crystal & space group & theory & result \\
\hline
tetragonal terbium(III) phosphate & - & r2SCAN & unit-cell volume (Z = 4) 289.7 Å³ \\
monoclinic Sc3ZnGa3 & C2/m, monoclinic & r2SCAN & unit-cell volume (28 atoms) 526.7 Å³; volume per atom 18.81 Å³ \\
monoclinic Cs5NpO5 & C2/m, monoclinic & r2SCAN+U & unit-cell volume 687.5 Å³; number of atoms in the cell 22; volume per atom 31.25 Å³ \\
CsCl-type ruthenium monoaluminide & - & PBE & unit-cell volume 27.27 Å³; number of atoms in the cell 2 \\
tetragonal FeCo5Ga2 & I4/mmm, tetragonal & MACE-MPA-0 (machine-learned potential) & unit-cell volume 188.1 Å³; number of formula units Z 2 \\
trigonal BaTiAs2S8 & P-3, trigonal & r2SCAN & unit-cell volume (12 atoms) 280.0 Å³ \\
triclinic SnC7Si4 & P1, triclinic & PBEsol & unit-cell volume (12 atoms) 152.0 Å³ \\
tetragonal Ba2Rh4InSn3 & P-4m2, tetragonal & r2SCAN & unit-cell volume (10 atoms) 233.0 Å³ \\
hexagonal trimagnesium dinitride & P6_3/mmc, hexagonal & r2SCAN+D3(BJ) & unit-cell volume (10 atoms) 123.2 Å³; volume per atom 12.32 Å³ \\
monoclinic NaMgAlO3 & C2/m, monoclinic & HSE06 & unit-cell volume 223.2 Å³; number of formula units Z 4 \\
tetragonal uranium nitride chloride & P4/nmm, tetragonal & MACE-MPA-0 (machine-learned potential) & unit-cell volume (Z = 2) 105.9 Å³ \\
monoclinic Tl2HgPdF6 & C2/m, monoclinic & r2SCAN & unit-cell volume 338.8 Å³; number of formula units Z 2 \\
monoclinic ScAlS2Se & P2/m, monoclinic & PBEsol & unit-cell volume (5 atoms) 106.9 Å³ \\
hexagonal BaNbS3 & P6_3/mmc, hexagonal & r2SCAN & unit-cell volume 237.2 Å³; number of atoms in the cell 10 \\
Au2Ca2BiSb & P-4m2 & r2SCAN-L & unit-cell volume (6 atoms) 161.8 Å³ \\
tetragonal Cs3Mn2F6 & I4/mmm, tetragonal & r2SCAN+U & unit-cell volume (22 atoms) 438.9 Å³; volume per atom 19.95 Å³ \\
rhombohedral ZrSi5N8 & R-3m, rhombohedral & GFN1-xTB (tight binding) & unit-cell volume (hexagonal axes) 398.3 Å³; number of formula units Z 3; volume per atom 9.484 Å³ \\
orthorhombic PtAl2MoO6 & Cmmm, orthorhombic & r2SCAN & unit-cell volume 192.4 Å³; number of formula units Z 2 \\
cubic Y12Al3O5 & Ia-3d, cubic & r2SCAN & unit-cell volume 3634 Å³; number of atoms in the cell 160 \\
monoclinic Ca2Zn2Al & C2/m, monoclinic & r2SCAN & unit-cell volume 467.6 Å³; number of atoms in the cell 20 \\
cubic Ta2WTi & F-43m, cubic & LDA & unit-cell volume 258.2 Å³; number of formula units Z 4; volume per atom 16.14 Å³ \\
tetragonal Ni8Al & I4/mmm, tetragonal & PBEsol & unit-cell volume 190.6 Å³; number of formula units Z 2; volume per atom 10.59 Å³ \\
orthorhombic sodium metaantimonate & Cmcm, orthorhombic & MACE-MPA-0 (machine-learned potential) & unit-cell volume 473.0 Å³; number of formula units Z 8 \\
orthorhombic Ni2IrSi & Fmmm, orthorhombic & r2SCAN & unit-cell volume (Z = 8) 373.1 Å³ \\